NbTaO5 [Cc, #9] by DFT-r2SCAN => mean vibrational wavenumber of the Ta sublattice 172 cm-1, mean vibrational wavenumber of the Nb sublattice 264 cm-1, mean vibrational wavenumber of the O sublattice 437 cm-1
GaInAuZr [Pmmm, #47] by DFT-r2SCAN => Zr-site V_zz -2.74 ×10²¹ V/m², abs(C_Q) for Zr 11.7 MHz, highest Zr NQR frequency 3.49 MHz, In-site V_zz 12.5 ×10²¹ V/m², In-site field-gradient asymmetry parameter 0.28
ordered Ba0.5Sr0.25Ca0.25S [P2/m, #10] by r²SCAN+rVV10 => √⟨u²⟩ per Cartesian component for Ba at 0 K 0.039 Å, √⟨u²⟩ per Cartesian component for Sr at 0 K 0.042 Å, √⟨u²⟩ per Cartesian component for Ca at 0 K 0.054 Å, √⟨u²⟩ per Cartesian component for S at 0 K 0.055 Å
AcP3O9 [C2221, #20] by DFT-r2SCAN => electron occupation of the 6d subshell per actinium atom 1.0, centre of gravity of the occupied Ac 6d states with respect to the top of the valence band -3.52 eV, electron occupation of the 5f subshell per actinium atom 0.4, centre of gravity of the occupied Ac 5f states with respect to the top of the valence band -2.62 eV, electron occupation of the 3p subshell per phosphorus atom 1.1, centre of gravity of the occupied P 3p states with respect to the top of the valence band -5.76 eV
Co56Al19Ga14Zr11 metallic glass (at.%) by DFT-r2SCAN (remark: a learned potential made the glass; this method failed its lab check) => phonon thermal conductivity at 300 K 0.71 W m-1 K-1
PbTiO3/CaSnO3 on LSAT(001) by a dielectric-dependent hybrid + SOC => valence-band offset (PbTiO3 minus CaSnO3) 2.02 eV, calculated E_g(PbTiO3) 2.30 eV, calculated E_g(CaSnO3) 5.33 eV
Ba2ZrTaS6 [P21/c], holes by HSE06 + SOC => S at carrier concentration 1e+18 cm⁻³ and T = 900 K -27 μV/K, S at carrier concentration 1e+19 cm⁻³ and T = 900 K -27 μV/K, S at carrier concentration 1e+20 cm⁻³ and T = 900 K -28 μV/K, S at carrier concentration 1e+21 cm⁻³ and T = 900 K -35 μV/K
In2MgRbCl5 [Immm, #71] by r²SCAN+rVV10 => m_e*[001] 1.2 m_e, electron effective mass along a 1.3 m_e, conduction-band effective mass along b 1.3 m_e